Calculated properties

Compound & Symmetry & Case & Theory & Remark & Result & expt. \\
\hline
dimagnesium silicide & No. 225 & - & an independent-particle absorption spectrum (r2SCAN, shifted to G0W0's gap) & on G0W0's gap & optical anisotropy Δn (1064 nm) 0.000; refractive index at a wavelength of 1064 nm 3.77 & refractive index = 4 (at 550 nm, approximate value) \\
gallium antimonate & No. 30 & wavelength: 1064 & crystal optics for second-harmonic generation (r2SCAN's bands, shifted to HSE06's gap) & - & optical anisotropy Δn (1064 nm) 0.025; minimum phase-matchable second-harmonic wavelength λ_SH 701 nm & - \\